Computed values

compound; space group; method; remark; result
Rb3PbNi2F9 (rubidium lead nickel fluoride); P-3m1, #164; DFT-HSE06; -; maximum magnitude of the atomic-sphere moment μ(Ni) 1.75 μ_B
LaSc3As4Te4; Pm, #6; CAM-B3LYP; doubtful: it includes the strain energy of another functional's geometry; excess enthalpy over a mechanical mixture of Pnma ScAsTe and Pnma LaAsTe 25.41 meV per atom